DFT results

formula	symmetry	case	functional	remark	result
TaRhCoZn	F4̄3m	-	PET-OMat-S (machine-learned potential)	doubtful: the cell is unstable against strain in DFT	bulk modulus B0 197 GPa
NaNdSe₂	R3̄m	-	r2SCAN and r2SCAN+rVV10	-	highest polar longitudinal optical phonon frequency 218 1/cm
Y₃NiCu₃	C2/m	-	DFT-r2SCAN	-	average Bader volume of Y 17.0 Å^3; average Bader volume of Ni 19.2 Å^3; average Bader volume of Cu 22.7 Å^3
Rb₂LiVCl₆	C2/m	-	r2SCAN+U+rVV10	-	net magnetic moment μ 0.0 Bohr magnetons per atom
CsSrYBr₆	P3̄1c	-	r2SCAN+rVV10	-	hole eff. mass (ab plane) 13 m_0; mh* (∥ c) 5.7 m_0
SrU(BO₃)₂	R3̄	-	DFT-HSE06	-	calculated smallest valence-to-conduction band separation at the same k-point 3.47 eV
Ga₅PAs₃Sb(010)	Imm2	thickness t = 6.1 Å	DFT (LDA)	-	surface energy σ 0.8 J/m2
Ti₃Fe₄Al	P4/mmm	-	DFT-r2SCAN	-	calculated band-gap energy 0.0 eV
SrMg₂S₃	P3̄m1	interstitial sulfur (Sᵢ), in the growth regime where the defect forms most readily	r2SCAN with HSE06 band edges	-	E_form at the VBM (q = +2) 0.34 eV; E_form at the VBM (q = +1) 0.40 eV; E_form at the VBM (q = 0) 0.95 eV; E_form at the VBM (q = -2) 8.64 eV
HfZr₃Mo₂Si₄	Amm2	+2% isotropic strain within the (001) plane	vdW-DF-cx	-	density of electronic states g(E) within roughly 0.2 eV on either side of the Fermi level 0.389 states/eV per atom
LaSnTe	P4/nmm	-	r2SCAN+rVV10	-	interband ε2 at 0.5 eV 12; interband ε2 at 0.75 eV 6.7; interband ε2 at 1 eV 16; interband ε2 at 1.25 eV 9.4; interband ε2 at 1.5 eV 5.5; interband ε2 at 2 eV 4.6
Cs₂Al₂O₃F₂	C2/m	-	DFT-r2SCAN	-	Al-site Vzz 2.75 ×10²¹ V/m²; electric field gradient asymmetry η at the aluminum nucleus 0.03; magnitude of the Al quadrupole coupling constant 9.74 MHz; highest Al NQR frequency 2.92 MHz; F-site Vzz 5.13 ×10²¹ V/m²; electric field gradient asymmetry η at the fluorine nucleus 0.02
ScAl₃N₄	R3m	-	DFT-r2SCAN	without LO-TO splitting	highest phonon wavenumber at q = 0 (without LO–TO splitting) 832 1/cm
NaPb₂IrO₆	R3	-	DFT-r2SCAN	-	average net Bader charge per Na atom 0.88 e; average net Bader charge per Pb atom 1.65 e; average net Bader charge per Ir atom 2.11 e; average net Bader charge per O atom -1.05 e
Y2Te3	Fddd	-	r2SCAN+rVV10 and r2SCAN	-	hole–LO-phonon Fröhlich coupling αh 0.941; hole-polaron binding energy Eb 22 meV; polaron effective mass mp* (holes) 0.52 m_0; mean longitudinal optical phonon energy 23 meV
Ba₃TiS₅(001) [I4/mcm] with a Nb₂Se₉(001) [P1̄] overlayer	-	-	r2SCAN+rVV10 with HSE06 band edges	-	VBO (Nb₂Se₉ relative to Ba₃TiS₅) -0.379 eV; CBO (Nb₂Se₉ relative to Ba₃TiS₅) -1.09 eV
Sc₄BiP₂	Cmcm	-	DFT-r2SCAN	-	unscreened intraband plasma energy 2.29 eV; minimum unscreened ħω_p over polarizations 1.24 eV; lowest plasmon energy 16.21 eV; solar absorptance of an opaque sample 58 %; visible light transmittance of a 10 nm film 31 %; hyperbolic spectral bandwidth Δ(ħω) 0.00 eV
BaAgCmTe3	Cmcm	-	r2SCAN+rVV10	-	cell volume per atom 33 Å³/atom
niobium oxynitride	C2/m	-	DFT-r2SCAN	-	effective hole mass parallel to b 0.56 m_0; mh* (∥ c) 1.3 m_0
Ba4Sn3GeO12	P1	-	MACE-MPA-0 (machine-learned potential)	-	modulus of rigidity (Hill average) 26.13 GPa; aggregate Young's modulus Y (VRH) 67.01 GPa; max. Γ phonon freq. (computed cell) 716.8 1/cm; Poisson's ratio νH in the Hill approximation 0.282; polycrystalline P-wave velocity 4.095 km s⁻¹; polycrystalline transverse sound velocity 2.256 km s⁻¹
MgWFe4	F-43m	-	DFT-r2SCAN	-	local magnetic moment on Mg -0.10 μ_B; local magnetic moment on W -1.01 μ_B; local magnetic moment on Fe 2.39 μ_B
CaYO(BO3)	Pnma	-	DFT-r2SCAN	-	E_above_hull 0.0 meV atom⁻¹; cohesive energy (E_coh) 6.78 eV/atom; calculated density 3.77 g/cm3
SnW₂O₈	P2/c	-	DFT-r2SCAN	-	ω_max 977 1/cm; highest long-wavelength LO phonon frequency ωLO 977 1/cm; average phonon frequency 412 1/cm; Debye temperature from the mean phonon frequency 790 K; widest phononic band gap 83 1/cm; ZPE 76.6 meV atom⁻¹
Ti₃Nb₃Ge₄	Amm2	-	DFT-r2SCAN	-	absorption cross section per unit volume of a small sphere in water from 400 to 700 nm 13 μm²/μm³; absorption cross section per unit volume of a small sphere in water from 700 to 1350 nm 5.1 μm²/μm³